MnZnCr3AlSe8 [R3m] by HSE06 (remark: another spin order may be lower) -> total magnetic moment 14.0 μB/formula unit
Ag₃GeTe₄ [I4̄2m] by r²SCAN+rVV10 -> net magnetic moment per f.u. 0.00 μ_B
Pr3InO [Pm-3m] by PBEsol (remark: other calculations of this phase find no net moment) -> total magnetic moment per formula unit 7.14 μB
Pt₄YSm₃O₁₄ [R3̄m] by r²SCAN+rVV10 (remark: 4f moments left out) -> total spin moment 0.00 μB/formula unit